Calculations on CaYPd<sub>4</sub>Au<sub>2</sub> in I4/mmm with DFT-r2SCAN yield a unit cell volume (16 atoms) of 282.4 Å³ and a volume per atom of 17.65 Å³.